trigonal RuSn$_2$Se$_6$ [P3m1] was studied in r²SCAN+rVV10, where its density equals 6.21 g/cm³, its energy above competing phases equals 86 meV/atom and its cohesive energy equals 3.71 eV/atom. hexagonal Mg$_2$SbN [P6$_3$/mmc] was studied in r2SCAN meta-GGA, where its density equals 4.59 g/cm³, its energy above competing phases equals 33 meV/atom, its cohesive energy equals 3.35 eV/atom and its states at Fermi level equals 0.10 per eV per atom. amorphous As23Se42Te35 was studied in r²SCAN+rVV10 (remark: a learned potential made the glass), where its density equals 4.966 g/cm³, its Young's modulus equals 16.487 GPa, its mean coordination equals 2.300, its mean bond length equals 2.555 Å and its formation energy equals 0.039 eV/atom. tetragonal Ti$_3$Ge$_2$Si$_2$Se [I$\bar{4}$m2] was studied in r2SCAN meta-GGA, where its density equals 5.57 g/cm³, its energy above competing phases equals 55 meV/atom, its cohesive energy equals 4.89 eV/atom and its states at Fermi level equals 0.30 per eV per atom. rhombohedral MoSbO$_5$ [R$\bar{3}$m] was studied in r²SCAN+rVV10, where its density equals 4.72 g/cm³, its energy above competing phases equals 259 meV/atom, its cohesive energy equals 4.90 eV/atom and its states at Fermi level equals 0.03 per eV per atom. Within r2SCAN meta-GGA, CuTiTaO5 [C2/m] is found to have a density of 5.38 g/cm³, an energy above competing phases of 41 meV/atom and a cohesive energy of 6.47 eV/atom. Within r²SCAN+rVV10, amorphous SiCaO$_x$N$_y$ (Si:Ca = 92:8, O:N = 24:76) (remark: a learned potential made the glass) is found to have a density of 2.95 g/cm³. amorphous Si50Al24B17Mg9 oxide was studied in r²SCAN+rVV10 (remark: a learned potential made the glass), where its density equals 2.499 g/cm³, its Young's modulus equals 83.627 GPa, its mean coordination of the cations equals 4.022, its mean bond length equals 1.680 Å and its formation energy equals -2.932 eV/atom. Ba4Cu8Te3Se5 [Pm] was studied in DFT (PBEsol), where its density equals 6.823 g/cm³, its mean distance to the nearest neighbour equals 2.614 Å, its lattice constant a equals 9.612 Å, its lattice constant b equals 4.248 Å, its lattice constant c equals 10.94 Å and its β of the conventional cell equals 90.35 °. Cu12Sb4Se13 [I-43m] was studied in r2SCAN meta-GGA, where its density equals 5.98 g/cm³, its energy above competing phases equals 17 meV/atom, its cohesive energy equals 3.30 eV/atom and its states at Fermi level equals 0.63 per eV per atom. Within r²SCAN+rVV10, rhombohedral Sc$_4$SeS$_3$ [R$\bar{3}$m] is found to have a density of 4.05 g/cm³, a cohesive energy of 5.68 eV/atom and a states at Fermi level of 0.483 per eV per atom. Within r2SCAN meta-GGA, amorphous Fe$_{0.73}$Hf$_{0.09}$P$_{0.18}$ (remark: a learned potential made the glass) is found to have a density of 8.14 g/cm³. Within r²SCAN+rVV10, rhombohedral SnPdBa$_2$ [R3m] is found to have a density of 4.89 g/cm³. cubic K$_2$RbP [Pm$\bar{3}$m] was studied in r2SCAN meta-GGA, where its density equals 1.985 g/cm³, its mean distance to the nearest neighbour equals 3.419 Å and its lattice constant a equals 8.668 Å. monoclinic PbSrO$_2$ [C2/c] was studied in r2SCAN meta-GGA, where its density equals 7.62 g/cm³, its energy above competing phases equals 26 meV/atom and its cohesive energy equals 4.66 eV/atom. VWO4 [Pbcn] was studied in r2SCAN meta-GGA, where its density equals 7.87 g/cm³, its energy above competing phases equals 37 meV/atom, its cohesive energy equals 6.41 eV/atom and its states at Fermi level equals 0.32 per eV per atom. amorphous Fe$_{0.69}$Mo$_{0.07}$P$_{0.24}$ was studied in r2SCAN meta-GGA (remark: a learned potential made the glass), where its density equals 7.24 g/cm³. Hf5Ta3N12 [Pm] was studied in r2SCAN meta-GGA, where its density equals 11.73 g/cm³, its cohesive energy equals 7.15 eV/atom and its states at Fermi level equals 0.13 per eV per atom. monoclinic Ta$_4$Mg$_3$O$_{12}$F$_2$ [P2$_1$/c] was studied in r2SCAN meta-GGA, where its density equals 7.08 g/cm³, its energy above competing phases equals 33 meV/atom and its cohesive energy equals 6.67 eV/atom. Within r2SCAN meta-GGA, LaPdGa2Ge [Imm2] is found to have a density of 7.76 g/cm³. Within r2SCAN meta-GGA, Ti3PdSb7 [Pnma] is found to have a density of 7.67 g/cm³, an energy above competing phases of 38 meV/atom, a cohesive energy of 3.66 eV/atom and a states at Fermi level of 0.33 per eV per atom. Within rev-vdW-DF2, rhombohedral Mg$_2$BaLi$_2$Si$_2$ [R$\bar{3}$m] is found to have a density of 2.73 g/cm³, an energy above competing phases of -1 meV/atom and a states at Fermi level of 0.12 per eV per atom. Within r2SCAN meta-GGA, tetragonal NbV$_4$B$_4$ [I4/m] is found to have a density of 5.641 g/cm³, a mean distance to the nearest neighbour of 2.115 Å, a lattice constant a of 6.897 Å, a lattice constant c of 4.207 Å and a mean distance from the B site to its 6 nearest neighbours of 2.140 Å. tetragonal ScCuCaSrO$_3$S [P4/nmm] was studied in r2SCAN meta-GGA, where its density equals 4.41 g/cm³, its energy above competing phases equals 77 meV/atom and its cohesive energy equals 5.61 eV/atom.